Simulation summary

La₃FeAu (010) in C2/m, monoclinic, thickness t = 5.7 Å / HISS / net magnetic moment μ 0.1 μ_B/atom